DFT results

With DFT (r2SCAN), we obtain for Cu5Ni2 [C2/m, monoclinic] a unit-cell volume (Z = 2) of 155.7 Å³.

Calculations on TaCu2LiSe4 [P-42m, tetragonal] with vdW-DF-cx yield a unit-cell volume of 193.8 Å³ and a number of atoms in the cell of 8.

Calculations on AuLi3O3 [P42/mnm, tetragonal] with r2SCAN+rVV10 yield a unit-cell volume of 291.8 Å³ and a number of atoms in the cell of 28.

With DFT-PBEsol, we obtain for Pb5S3Se2 [R-3m, rhombohedral] a unit-cell volume (hexagonal axes) of 802.3 Å³, a number of formula units Z of 3 and a volume per atom of 26.74 Å³.

Calculations on Sr2AuAsO6 [C2/m] with hybrid DFT (HSE06) yield a unit-cell volume (20 atoms) of 263.3 Å³.

With MACE-MPA-0+D3(BJ) (machine-learned potential), we obtain for Ti2SrBaO6 [I4mm, tetragonal] a unit-cell volume of 250.9 Å³, a number of atoms in the cell of 20 and a volume per atom of 12.55 Å³.

With DFT-PBEsol, we obtain for Ga2Sc5C3 [R-3m, rhombohedral] a unit-cell volume (hexagonal axes, Z = 3) of 483.3 Å³.

With DFT (r2SCAN), we obtain for Nb4LiO8 [P-1, triclinic] a unit-cell volume of 144.7 Å³ and a number of atoms in the cell of 13.

Calculations on post-perovskite PtCaO3 with DFT (r2SCAN) yield a unit-cell volume of 230.3 Å³, a number of formula units Z of 4 and a volume per atom of 11.51 Å³.

Calculations on CdMgSSe [Pmm2, orthorhombic] with DFT (r2SCAN) yield a unit-cell volume of 102.7 Å³ and a number of atoms in the cell of 4.

Calculations on In2Au2MgNa [P-3m1, trigonal] with DFT (r2SCAN) yield a unit-cell volume of 126.1 Å³ and a number of formula units Z of 1.

With PET-OMat-S (machine-learned potential), we obtain for MoRu2Si6 [Immm, orthorhombic] a unit-cell volume of 242.3 Å³ and a number of formula units Z of 2.